Compound & Space group & Theory & Result \\
\hline
In$_{4}$PSb$_{3}$ & Amm2 & PBEsol & unit cell volume (16 atoms) 515.2 Å³ \\
zinc-blende cadmium sulphide & - & PBEsol+D3 & unit cell volume (Z = 4) 194.1 Å³; volume per atom 24.27 Å³ \\
shandite (Ni$_{3}$Pb$_{2}$S$_{2}$) & - & PBE & unit cell volume (hexagonal axes) 386.8 Å³; number of atoms in the cell 21; volume per atom 18.42 Å³ \\
CaMn3V4O12 & C2/m & r2SCAN+U & unit cell volume (Z = 2) 406.0 Å³ \\
HgZnTe2 & R3m & Stillinger-Weber (force field) & unit cell volume (hexagonal axes, 12 atoms) 370.6 Å³ \\
TiVMoCo & F$\bar{4}$3m & r2SCAN & unit cell volume (16 atoms) 215.6 Å³; volume per atom 13.48 Å³ \\
LiY$_{4}$Zn$_{2}$Al & R$\bar{3}$m & PBEsol & unit cell volume (hexagonal axes) 542.8 Å³; number of atoms in the cell 24 \\
Mn$_{2}$NAs & P$\bar{6}$m2 & SevenNet-l3i5 (machine-learned potential) & unit cell volume 44.53 Å³; number of atoms in the cell 4 \\
ZrRhPd & Cm & r2SCAN & unit cell volume 197.6 Å³; number of formula units Z 4; volume per atom 16.47 Å³ \\
FeCo$_{2}$Pt$_{8}$ & C2/m & r2SCAN & unit cell volume (22 atoms) 317.9 Å³ \\
1T-titanium diselenide & P$\bar{3}$m1 & LDA & unit cell volume (Z = 1) 59.23 Å³ \\
In$_{3}$AlO$_{6}$ & R3 & PBE & unit cell volume (hexagonal axes, 30 atoms) 359.1 Å³ \\
LiTiN2 & I-42d & r2SCAN & unit cell volume (Z = 4) 202.2 Å³; volume per atom 12.64 Å³ \\
In$_{3}$P$_{2}$Sb & C222 & PBEsol & unit cell volume (24 atoms) 689.0 Å³ \\
Ag$_{16}$HfTa$_{14}$MoO$_{48}$ & R3 & r2SCANh & unit cell volume (hexagonal axes, 240 atoms) 2899 Å³; volume per atom 12.08 Å³ \\
Zr$_{5}$SnSi$_{2}$ & I4/mcm & PBEsol & unit cell volume 633.3 Å³; number of formula units Z 4; volume per atom 19.79 Å³ \\
NH4FeMo2O8 & Pnma & r2SCAN+U & unit cell volume 735.4 Å³; number of atoms in the cell 64; volume per atom 11.49 Å³ \\
PbCdS$_{2}$ & P3m1 & PBEsol & unit cell volume 118.4 Å³; number of atoms in the cell 4; volume per atom 29.60 Å³ \\
K$_{3}$FeO$_{2}$ & P4$_{1}$2$_{1}$2 & r2SCAN & unit cell volume 532.3 Å³; number of atoms in the cell 24 \\
PbCaS$_{2}$ & R$\bar{3}$m & LDA & unit cell volume (hexagonal axes) 281.5 Å³; number of atoms in the cell 12 \\
Ba$_{2}$Ir$_{2}$RhAuB$_{4}$ & C222 & HSE06 & unit cell volume (20 atoms) 353.1 Å³ \\
cuprous chromite & R$\bar{3}$m & r2SCAN & unit cell volume (hexagonal axes) 129.8 Å³; number of atoms in the cell 12 \\
WP & P-6m2 & r2SCAN & unit cell volume 28.92 Å³; number of formula units Z 1 \\
defect chalcopyrite zinc gallium telluride & - & PBEsol & unit cell volume 414.2 Å³; number of formula units Z 2; volume per atom 29.59 Å³ \\
beryllium sulphate & F$\bar{4}$3m & MACE-MPA-0 (machine-learned potential) & unit cell volume (24 atoms) 360.2 Å³ \\
BaIn$_{4}$O$_{7}$ & Pmmn & SevenNet-l3i5 (machine-learned potential) & unit cell volume 403.7 Å³; number of formula units Z 2 \\
Ag2In2GeSe6 & Cc & vdW-DF2 & unit cell volume 1337 Å³; number of atoms in the cell 44; volume per atom 30.39 Å³ \\
InBi & P4/nmm & r2SCAN+rVV10 & unit cell volume 122.0 Å³; number of atoms in the cell 4; volume per atom 30.49 Å³ \\
IrPd$_{2}$NiSi$_{4}$ & Pm & r2SCAN & unit cell volume (16 atoms) 223.7 Å³ \\
barium antimonate & P$\bar{3}$1m & PBEsol & unit cell volume (9 atoms) 141.7 Å³ \\
HfV$_{3}$O$_{8}$ & C2/m & LDA & unit cell volume 241.9 Å³; number of atoms in the cell 24; volume per atom 10.08 Å³ \\
NaCa5Cu6P5Te & Cm & r2SCANh & unit cell volume (Z = 2) 691.6 Å³ \\